We ran r2SCAN on the chromium arsenide Cr3As (#223) and found that its magnetic moment is 0.00 μB/formula unit. We ran r2SCAN on the calcium nickel tungsten oxide Ca2NiWO6 (#14) and found that its magnetic moment is 0.00 μB/formula unit. We ran r2SCAN on intermetallic WNiRhPt3 (#63) and found that its net magnetic moment is 0.00 μB/formula unit. When the titanium niobium nitride TiNbN2 (#123) is calculated with r2SCAN, the total magnetic moment is 0.00 μB per formula unit. When the cobalt arsenide Co2As (#189) is calculated with r2SCAN (remark: the magnetic order is undecided), the magnetic moment is 1.8 μB/formula unit. We ran r2SCAN on Zn5Te4S (#82) and found that its total spin moment per formula unit is 0.00 μB. When the titanium oxide Ti5O8 (#1) is calculated with HSE06, the total spin moment is 0.00 μB/formula unit. We ran r²SCAN+rVV10 on CsInI2 (P21/c) and found that its magnetic moment per formula unit is 0.00 μB.